{"formula": "SrNiAuCd", "sg": "R3m", "xc": "DFT-PBEsol", "unit cell volume (hexagonal axes) [Å³]": 273.3, "number of atoms in the cell": 12}
{"formula": "SrPdAs", "sg": "Cmcm, no. 63", "xc": "r2SCAN+rVV10", "cell volume (12 atoms) [Å³]": 280.5, "volume per atom [Å³]": 23.37}
{"formula": "Mo3Sb", "sg": "Pm-3n", "xc": "DFT-r2SCAN", "unit-cell volume (8 atoms) [Å³]": 131.9}
{"formula": "FeCo3Ni2", "sg": "Cmmm", "xc": "SevenNet-0 (machine-learned potential)", "volume of the unit cell (12 atoms) [Å³]": 130.9}
{"formula": "Ba3Se2S", "sg": "P-3m1", "xc": "r2SCAN+rVV10", "volume of the conventional unit cell [Å³]": 209.3, "number of formula units Z": 1}
{"formula": "D022 tantalum trialuminide", "sg": "I4/mmm, no. 139", "xc": "PET-OMAD-S (machine-learned potential)", "cell volume V [Å³]": 124.6, "number of formula units Z": 2}
{"formula": "GeBi4Te7", "sg": "P-3m1, no. 164", "xc": "rev-vdW-DF2", "conventional cell volume (Z = 1) [Å³]": 400.1, "volume per atom [Å³]": 33.34}
{"formula": "Sc2SnAs", "sg": "R-3m", "xc": "DFT-HSE06", "volume of the conventional unit cell (hexagonal axes) [Å³]": 271.2, "number of atoms in the cell": 12}
{"formula": "Li4SO3", "sg": "P3m1", "xc": "DFT-PBEsol", "unit cell volume [Å³]": 78.92, "number of formula units Z": 1}
{"formula": "SrAlGaGe2", "sg": "I-4m2, no. 119", "xc": "DFT-r2SCAN", "remark": "doubtful: it relaxed to a cell whose proportions differ from the given one's by over 8%", "cell volume [Å³]": 224.4, "number of atoms in the cell": 10, "volume per atom [Å³]": 22.44}
{"formula": "BaRu3Ni2", "sg": "P6/mmm, no. 191", "xc": "DFT-HSE06", "volume of the unit cell [Å³]": 98.26, "number of atoms in the cell": 6}
{"formula": "beta-copper(I) aluminate", "xc": "rigid-ion Morse (force field)", "remark": "doubtful: it relaxed to a cell whose proportions differ from the given one's by over 8%", "volume of the unit cell (16 atoms) [Å³]": 148.0, "volume per atom [Å³]": 9.249}
{"formula": "Tl2TeCl2Br4", "sg": "I4/m, no. 87", "xc": "PET-OMat-S (machine-learned potential)", "unit-cell volume [Å³]": 631.3, "number of formula units Z": 2}
{"formula": "Zn2BeTe3", "sg": "Cmc21, no. 36", "xc": "r2SCAN+rVV10", "volume of the unit cell [Å³]": 625.4, "number of atoms in the cell": 24}
{"formula": "B19 VPt", "sg": "Pmma, no. 51", "xc": "DFT (LDA)", "cell volume V (4 atoms) [Å³]": 54.10}
{"formula": "MgAg2SnS4", "sg": "I-4, no. 82", "xc": "PET-OMAD-S (machine-learned potential)", "volume of the unit cell [Å³]": 371.3, "number of atoms in the cell": 16}
{"formula": "BaLaAg2Sb2", "sg": "P-3m1, no. 164", "xc": "DFT-r2SCAN", "unit-cell volume [Å³]": 176.9, "number of formula units Z": 1, "volume per atom [Å³]": 29.49}
{"formula": "Sc2MnGa8", "sg": "P4/mmm, no. 123", "xc": "DFT-r2SCAN", "unit cell volume [Å³]": 183.9, "number of atoms in the cell": 11}
{"formula": "PrPtAl", "sg": "P-62m", "xc": "DFT-r2SCAN", "cell volume (Z = 3) [Å³]": 192.1, "volume per atom [Å³]": 21.34}
{"formula": "ZnSnO", "sg": "R3m, no. 160", "xc": "r2SCAN+rVV10", "cell volume V (hexagonal axes) [Å³]": 2422, "number of formula units Z": 48, "volume per atom [Å³]": 16.82}
{"formula": "YGaN2", "sg": "P3121, no. 152", "xc": "SOGGA", "volume of the conventional unit cell [Å³]": 161.7, "number of atoms in the cell": 12, "volume per atom [Å³]": 13.47}
{"formula": "LiLu2CuSe4", "sg": "Pm", "xc": "r2SCAN+rVV10", "cell volume V (Z = 1) [Å³]": 180.9}
{"formula": "AuAgSn4", "sg": "P4/mmm, no. 123", "xc": "PET-OMat-S (machine-learned potential)", "unit cell volume (6 atoms) [Å³]": 156.7}
{"formula": "Mg3Y3RhAgZn", "sg": "P-6, no. 174", "xc": "PET-MAD-S 1.6 (machine-learned potential)", "cell volume V [Å³]": 202.4, "number of formula units Z": 1, "volume per atom [Å³]": 22.49}